Calculated properties

crystal & symmetry & system & functional & harmonic heat capacity at 298 K by a learned potential [J/(mol K)] \\
\hline
Ca9FeO10 & C2/m & element: Fe & a learned potential, harmonic, at constant volume, on a structure that the potential relaxed and DFT didn't & 414 \\
BaZn4O5 & Pmn21 & - & PET-MAD, harmonic, at constant volume, on a structure that the potential relaxed and DFT didn't & 206 \\
LaAlSiS5 & P21/c & - & PET-MAD, harmonic, at constant volume, on a structure that the potential relaxed and DFT didn't & 172.8 \\
RhZrSbSe5 & C2/m & - & PET-MAD, harmonic, at constant volume, on a structure that the potential relaxed and DFT didn't & 190.4 \\